Calculated properties

According to r2SCAN+U, jarosite (KFe3(SO4)2(OH)6) has a rms displacement at 298 K (S, c) of 0.071 Å, a rms displacement at 298 K (S, perpendicular to c) of 0.085 Å, a rms displacement at 298 K (O, c) of 0.100 Å and a rms displacement at 298 K (O, perpendicular to c) of 0.102 Å. According to r2SCAN meta-GGA, orthorhombic Rb2CdH4 (rubidium cadmium hydride) (Pnma) has a hole mass (along a) of 1.3 m_e, a hole mass (along b) of 2.5 m_e and a hole mass (along c) of 5.4 m_e.